Simulation summary

Crystal & Space group & System & lab value & Functional & Remark & Result \\
\hline
K$_3$O$_8$P$_2$Y & P$\bar{3}$m1 & - & - & r²SCAN & - & mean Bader charge (K) 0.87 e; mean Bader charge (Y) 2.32 e; mean Bader charge (P) 3.86 e; mean Bader charge (O) -1.58 e \\
CLu$_8$Si$_5$ & I$\bar{4}$ & keeping the Sc$_8$Si$_5$C lattice & - & PET-OMat-S (machine-learned potential) & - & lowest optical phonon at the zone centre (negative if imaginary) 60.37 cm⁻¹ \\
HgSr & Pm$\bar{3}$m & - & a = 3.93 Å (CsCl type) & GGA-PBEsol & - & lattice constant a 3.922 Å; density 7.930 g/cm³; mean distance to the nearest neighbour 3.397 Å; mean distance from Sr to its 8 nearest neighbours 3.397 Å \\
γ′-Fe$_4$N & Pm$\bar{3}$m & - & - & PBEsol+DMFT at 600 K with a fixed double counting & - & magnetic ions' share of the states at the poorer edge of the gap by DMFT, taken as 0 if there is no gap or a wide band sets it 0.00 % \\
BaLaInS4 & P21/m & - & - & r2SCAN+rVV10 & - & electrons per atom (filled shells, Ba 5p) 6.0; band centre from the valence band top (filled shells, Ba 5p) -12.51 eV; electrons per atom (filled shells, La 5d) 1.7; electrons per atom (filled shells, La 4f) 0.2; band centre from the valence band top (filled shells, La 4f) -1.47 eV; electrons per atom (filled shells, In 5s) 0.9 \\
Al$_3$PdSr & I4mm & - & - & r²SCAN & - & permittivity at 633 nm (ε1) -13; permittivity at 633 nm (ε2) 16 \\
spinel N$_4$Sn$_3$ & - & Al substitutional on Sn (AlSn), position 16d, fractional coordinates 0.5, 0.5, 0.5, host decomposition products as chemical reservoirs & - & r2SCAN with HSE06 band edges & further charges may be stable & formation energy with Fermi level in mid gap 1.90 eV \\
C2H6O2S & Cmcm & - & - & HSE & - & theoretical band gap 7.99 eV \\
C$_4$H$_{10}$Bi & P2$_1$/c & - & - & r2SCAN+rVV10 & - & elastic constant (C46) 0.6 GPa \\
GeP$_4$Rb$_2$Zn$_3$ & C222 & - & - & r²SCAN & - & mean Bader charge (Rb) 0.80 e; mean Bader charge (Zn) 0.64 e; mean Bader charge (Ge) 0.70 e; mean Bader charge (P) -1.06 e \\
Ta2MoS4Te2 & P3m1 & - & - & HSE06+D3(BJ) & - & density of states within about 0.2 eV of the Fermi level 0.503 states/eV per atom \\
Cs$_3$Na$_2$NpS$_6$ & C2/m & - & - & r2SCAN with spin–orbit coupling & - & valence spin splitting 0.00 meV; valence spin splitting coefficient α 0.00 eV Å; conduction spin splitting 0.00 meV; conduction spin splitting coefficient α 0.00 eV Å \\
Ge$_{10}$P$_5$Se$_{78}$Te$_7$ glass & - & - & - & r2SCAN+rVV10 & a learned potential made the glass; its conductivities tend to be high & Cahill-Pohl minimum thermal conductivity at 300 K 0.24 W/(m K); Cahill-Pohl minimum thermal conductivity at high temperature 0.25 W/(m K); longitudinal speed of sound 2.07 km/s; transverse speed of sound 1.13 km/s \\
As$_5$Cu$_4$Zr$_2$ & I4/mmm & - & - & r²SCAN & - & theoretical band gap 0.00 eV \\
Ga$_2$SnSrZn & Imm2 & - & - & r²SCAN & - & density of states within about 0.2 eV of the Fermi level 0.188 states/eV per atom; Drude plasma energy (mean over directions) 4.040 eV; resistivity times mean free path, ρλ (mean over directions) 26.89 10⁻¹⁶ Ω m² \\
Ge$_3$I$_4$SiTe$_4$ & P1 & - & - & rVV10 & doubtful: it relaxed to a cell whose proportions differ from the given one's by over 8% & bulk modulus 21 GPa \\
As$_4$La$_2$Pt$_3$Rh & P$\bar{4}$m2 & - & - & r²SCAN & - & plasma frequency 3.44 eV; rms Fermi velocity 4.93 ×10⁵ m/s; resistivity times mean free path 22.1 ×10⁻¹⁶ Ω m²; lowest plasma frequency 2.64 eV; highest plasma frequency 3.78 eV; resistivity times mean free path along best axis 17.5 ×10⁻¹⁶ Ω m² \\
Au$_2$U & P6/mmm & - & - & r²SCAN & - & states at the Fermi level per eV per atom of its element (U 6d) 0.22; states at the Fermi level per eV per atom of its element (U 5f) 0.68; states at the Fermi level per eV per atom of its element (Au 5d) 0.033 \\
AgAsCa & P$\bar{6}$2m & - & - & r2SCAN with spin–orbit coupling & The undoped crystal's own electrons and holes change the coefficient by 10 μV/K or more up to 10¹⁸ per cm³ at 300 K, up to 10¹⁹ at 600 K and up to 10¹⁹ at 900 K, and the second set's often at heavier doping and lower temperature too. Those values hang on the gap, and on giving electrons and holes the same relaxation time. r2SCAN usually makes a gap too narrow. HSE06 gives these bands a gap of 0.07 eV & undoped Seebeck coefficient with scattering by density of states (300 K) 23 μV/K; undoped Seebeck coefficient with scattering by density of states (600 K) -2 μV/K; undoped Seebeck coefficient with scattering by density of states (900 K) -11 μV/K \\
EuSn$_3$ & Pm$\bar{3}$m & - & formation enthalpy -50.48 kcal/mol (AuCu3 type) & r²SCAN & - & energy of formation -0.47 eV per atom \\
Ba$_7$Bi$_4$O & C2/m & - & - & r2SCAN+rVV10 & - & energy above hull 110 meV/atom; cohesive energy 3.77 eV/atom; density 5.74 g/cm³; formation energy with spin-orbit coupling -1.377 eV/atom \\
Dy$_3$CuSnS$_7$ & No. 173 & - & - & r²SCAN & - & largest longitudinal e 0.84 C/m²; largest longitudinal d 17.6 pC/N; largest shear d 19.2 pC/N; size of hydrostatic d 5.8 pC/N; largest longitudinal g 121 mV m/N; largest thickness coupling k2 6.4 % \\
Pt$_4$Si$_3$SnY$_2$ & P$\bar{4}$m2 & - & - & r²SCAN & - & field gradient Vzz (Y) 4.04 ×10²¹ V/m²; field gradient's asymmetry (Y) 0.09; field gradient Vzz (Sn) -12.3 ×10²¹ V/m²; field gradient's asymmetry (Sn) 0.00 \\
tetragonal O$_4$TiZn$_2$ & - & Bi substitutional on Zn (BiZn) (6-fold site), 1 in every 8 substituted & undoped O4TiZn2 (cubic inverse spinel, Fd-3m): optical gap 3.44 eV (direct Tauc plot, phase assigned within multiphase powder, diffuse reflectance Tauc plot) & HSE & doubtful: the cell isn't fully relaxed & theoretical widest gap near the Fermi level 1.456 eV; theoretical gap between filled and empty levels 1.456 eV; net spin moment of the cell 1 μB; largest spin moment on one atom 0.736 μB \\
MgO & Fm-3m & B on Mg's site next to B on Mg's site & - & HSE & some electrons of B_Mg(-2) may be the host's own & binding energy (positive if they attract) (Fermi level at the conduction band's bottom) 4.21 eV \\
AgCd$_5$Cl$_{12}$ & C2/m & - & - & r2SCAN+rVV10 & - & electrons per atom (filled shells, Ag 4d) 9.5; band centre from the valence band top (filled shells, Ag 4d) -2.98 eV; electrons per atom (filled shells, Cd 4d) 10; band centre from the valence band top (filled shells, Cd 4d) -6.96 eV; electrons per atom (filled shells, Cl 3p) 5.6; band centre from the valence band top (filled shells, Cl 3p) -2.00 eV \\
P$_6$SnSr$_7$ & Ibam & - & - & r2SCAN+rVV10 & - & mean electron mass 0.30 electron masses \\
AlO$_5$ScSr$_2$ & Ima2 & hole-type charge carriers & - & r2SCAN with spin–orbit coupling & - & Seebeck coefficient at 300 K (doping 1e+18 per cm³) 570 μV/K; Seebeck coefficient at 300 K (doping 1e+19 per cm³) 372 μV/K; Seebeck coefficient at 300 K (doping 1e+20 per cm³) 179 μV/K; Seebeck coefficient at 300 K (doping 1e+21 per cm³) 61 μV/K \\
CaGaInPt & C2/m & - & - & r²SCAN & - & elastic constant (C44) 61.2 GPa; elastic constant (C55) 36.7 GPa; elastic constant (C66) 29.5 GPa; elastic constant (C15) -6.6 GPa; elastic constant (C25) 3.9 GPa; elastic constant (C35) -6.8 GPa \\
BiC$_4$Ti$_8$ & C2/m & - & - & r²SCAN & - & electrons per atom (filled shells, Ti 3d) 2.9; band centre from the Fermi level (filled shells, Ti 3d) -2.09 eV; electrons per atom (filled shells, C 2p) 3.4; band centre from the Fermi level (filled shells, C 2p) -3.53 eV; electrons per atom (filled shells, Bi 6s) 1.7; band centre from the Fermi level (filled shells, Bi 6s) -11.87 eV \\
olivine GeMn$_2$S$_4$(010) surface & - & half a layer of Mn termination above S, from the bulk band edges & - & HSE & - & surface ionization energy 5.64 eV \\
CrB-type GaSc & - & - & - & r²SCAN & - & vibrational free energy (50 K) 31 meV/atom; vibrational free energy (100 K) 28 meV/atom; vibrational free energy (200 K) 10 meV/atom; vibrational free energy (298 K) -19 meV/atom; vibrational free energy (600 K) -149 meV/atom; vibrational free energy (1000 K) -382 meV/atom \\